First-principles data

- tetragonal CuCdIn$_{4}$ [I422]: r2SCAN+rVV10 shear modulus 18 GPa, Young's modulus of elasticity 49 GPa
- Ti4SiB [P4/mcc]: DFT (r2SCAN) shear modulus 107 GPa, Young's modulus of elasticity 262 GPa, Poisson ratio (ν) 0.22, mass density 4.54 g/cm³, bulk modulus under hydrostatic loading 158 GPa, universal anisotropy factor A$_{U}$ 0.08
- tetragonal NiRhAu$_{2}$ [P4mm]: DFT (r2SCAN) shear modulus 46.9 GPa, Young's modulus of elasticity 129 GPa, Poisson ratio (ν) 0.38, mass density 15.4 g/cm³, bulk modulus under hydrostatic loading 178 GPa, universal anisotropy factor A$_{U}$ 0.34
- monoclinic C$_{4}$H$_{10}$CaN$_{2}$O$_{10}$ [C2/c]: r2SCAN+rVV10 shear modulus 12.2 GPa, Young's modulus of elasticity 32.2 GPa, Poisson ratio (ν) 0.31, mass density 1.95 g/cm³, bulk modulus under hydrostatic loading 25.8 GPa, universal anisotropy factor A$_{U}$ 0.87